Computed values

| crystal | space group | theory | result |
|---|---|---|---|
| monoclinic RbNaBeCl4 | P21/m | r2SCAN+rVV10 | energy above the convex hull 5 meV atom⁻¹; E_coh 3.64 eV atom⁻¹; volumetric mass density 2.53 g/cm3 |
| RbBa2BiO5 | Immm | r2SCAN | energy above the convex hull 0.0 meV atom⁻¹; E_coh 4.43 eV atom⁻¹; volumetric mass density 6.28 g/cm3; E_form (SOC) -2.009 eV atom⁻¹ |
| triclinic Hg2CdO2(SO4) | P-1 | r2SCAN | energy above the convex hull 0.0 meV atom⁻¹; E_coh 3.31 eV atom⁻¹; volumetric mass density 7.21 g/cm3; E_form (SOC) -1.112 eV atom⁻¹ |
| Cs4ScNp3S8 | R-3m | r2SCAN+rVV10 | energy above the convex hull 13 meV atom⁻¹; E_coh 4.85 eV atom⁻¹; volumetric mass density 5.50 g/cm3; E_form (SOC) -1.897 eV atom⁻¹ |
| Rb3TiF8 | Cmcm | r2SCAN | energy above the convex hull 33 meV atom⁻¹; E_coh 4.29 eV atom⁻¹; volumetric mass density 3.34 g/cm3 |
| orthorhombic Sr2BiSbS5 | Cmc21 | r2SCAN+rVV10 | energy above the convex hull 102 meV atom⁻¹; E_coh 3.98 eV atom⁻¹; volumetric mass density 4.77 g/cm3; E_form (SOC) -1.202 eV atom⁻¹ |
| monoclinic CsIn5Te8 | C2/m | r2SCAN+rVV10 | energy above the convex hull 26 meV atom⁻¹; E_coh 2.97 eV atom⁻¹; volumetric mass density 5.89 g/cm3; E_form (SOC) -0.534 eV atom⁻¹ |
| CsTlTeF6 | P3 | r2SCAN | energy above the convex hull 45 meV atom⁻¹; E_coh 3.53 eV atom⁻¹; volumetric mass density 5.67 g/cm3; E_form (SOC) -2.355 eV atom⁻¹ |